Simulation summary

Task: estimate the r²SCAN result for NaZnF$_3$ (space group R3c, no. 161).
Answer: unit cell volume (hexagonal axes, Z = 6) 357.3 Å³ and volume per atom 11.91 Å³

Q: What does PET-OMat-S (machine-learned potential) give for Rb$_3$CoH$_6$ (space group Fm$\bar{3}$m, no. 225)?
A: The unit-cell volume is 630.2 Å³ and the number of formula units Z is 4.

Task: estimate the r²SCAN result for NaRa$_2$OsO$_6$ (space group R$\bar{3}$m, no. 166).
Answer: unit-cell volume (hexagonal axes, 60 atoms) 907.2 Å³ and volume per atom 15.12 Å³

Q: What does HSE12 give for BaPt$_3$ (space group R$\bar{3}$m, no. 166)?
A: The volume of the conventional unit cell (hexagonal axes) is 294.2 Å³ and the number of formula units Z is 3.

Q: What does r2SCAN+U give for CuMnAm$_2$O$_6$ (space group P2$_1$/c, no. 14)?
A: The volume of the unit cell is 231.8 Å³ and the number of atoms in the cell is 20.

Q: What does r²SCAN give for LiSrTeF (space group P4/nmm, no. 129)?
A: The unit cell volume is 177.0 Å³, the number of formula units Z is 2 and the volume per atom is 22.12 Å³.

Task: estimate the GGA-PBE result for LiH$_2$OCl (space group Cmcm, no. 63).
Answer: volume of the unit cell 460.6 Å³, number of formula units Z 8 and volume per atom 11.51 Å³

Q: What does SevenNet-l3i5 (machine-learned potential) give for CoNiCuAl (space group I$\bar{4}$m2, no. 119)?
A: The unit cell volume is 92.55 Å³, the number of atoms in the cell is 8 and the volume per atom is 11.57 Å³.

Q: What does r2SCAN+rVV10 give for Sn$_2$TeS$_6$ (space group P$\bar{3}$1m, no. 162)?
A: The cell volume (Z = 1) is 214.2 Å³.

Task: estimate the r²SCAN result for SnCdO2 (space group P21/m).
Answer: cell volume 137.3 Å³, number of formula units Z 2 and volume per atom 17.17 Å³

Q: What does GGA-PBEsol give for ScAlN$_2$ (space group P4/mmm, no. 123)?
A: The unit cell volume is 39.68 Å³ and the number of formula units Z is 1.

Q: What does LDA give for WTi$_3$C$_4$ (space group Pmm2, no. 25)?
A: The cell volume V (8 atoms) is 82.53 Å³.

Q: What does GGA-PBEsol give for Li7MgCu4Ge4 (space group P-43m)?
A: The unit cell volume is 208.8 Å³ and the number of atoms in the cell is 16.

Q: What does r2SCAN+SOC give for Mg$_2$La$_2$Ag$_3$AuIn$_2$ (space group C2, no. 5)?
A: The unit cell volume (Z = 2) is 475.0 Å³.

Task: estimate the r2SCAN+rVV10 result for GeIBr (space group C2/m).
Answer: unit cell volume (Z = 4) 394.0 Å³

Q: What does GGA-PBE give for V$_3$Fe$_3$B (space group Fd$\bar{3}$m, no. 227)?
A: The cell volume is 1295 Å³, the number of atoms in the cell is 112 and the volume per atom is 11.56 Å³.

Task: estimate the GGA-PBE result for Mn2CrCSi (space group I4/mcm).
Answer: unit cell volume 214.4 Å³, number of formula units Z 4 and volume per atom 10.72 Å³

Task: estimate the MACE-MPA-0 (machine-learned potential) result for In3BSb4 (space group I-42m).
Answer: unit cell volume (Z = 2) 494.7 Å³ and volume per atom 30.92 Å³

Task: estimate the r²SCAN result for SrSc$_2$TiO$_6$ (space group R32, no. 155).
Answer: unit cell volume (hexagonal axes, Z = 3) 380.5 Å³

Q: What does vdW-DF give for L12 Fe$_3$Al (space group Pm$\bar{3}$m, no. 221)?
A: The volume of the conventional unit cell is 50.99 Å³ and the number of atoms in the cell is 4.

Task: estimate the LDA result for CaO (space group P6$_3$/mmc, no. 194).
Answer: unit cell volume (Z = 2) 52.34 Å³

Task: estimate the LDA result for Mn$_2$AlZn (space group P4/mmm, no. 123).
Answer: unit cell volume (Z = 1) 48.74 Å³

Q: What does r²SCAN give for SrBi(BO$_3$)$_2$ (space group C2/c, no. 15)?
A: The volume of the unit cell is 530.4 Å³ and the number of atoms in the cell is 40.

Task: estimate the PET-OMat-S (machine-learned potential) result for ordered AgAl$_{0.75}$Ga$_{0.25}$Te$_2$ (space group P1, no. 1).
Answer: conventional cell volume (16 atoms) 495.8 Å³

Q: What does r2SCAN+rVV10 give for CuInAlTe4 (space group P21)?
A: The cell volume (56 atoms) is 1733 Å³.

Q: What does r²SCAN give for Ti$_5$Co$_4$Ni (space group P4/mmm, no. 123)?
A: The cell volume V (10 atoms) is 133.6 Å³.

Task: estimate the GGA-PBEsol result for B$_5$PBi$_2$Sb$_2$ (space group I$\bar{4}$m2, no. 119).
Answer: conventional cell volume (20 atoms) 347.4 Å³

Q: What does r²SCAN give for InGa$_3$As$_4$ (space group P3m1, no. 156)?
A: The volume of the conventional unit cell is 193.2 Å³ and the number of formula units Z is 1.

Q: What does GGA-PBEsol give for TaWNb$_2$P$_4$ (space group Fmm2, no. 42)?
A: The unit cell volume (32 atoms) is 485.6 Å³.

Q: What does GGA-PBEsol give for InGaAlAs$_3$ (space group P3m1, no. 156)?
A: The unit cell volume (Z = 1) is 147.7 Å³.

Task: estimate the r²SCAN result for Mg$_3$Sc$_2$Si$_3$O$_{12}$ (space group P2$_1$/c, no. 14).
Answer: cell volume V 897.6 Å³ and number of atoms in the cell 80

Q: What does PET-MAD-S 1.6 (machine-learned potential) give for NbAl$_2$ (space group P6/mmm, no. 191)?
A: The volume of the unit cell (Z = 1) is 48.19 Å³ and the volume per atom is 16.06 Å³.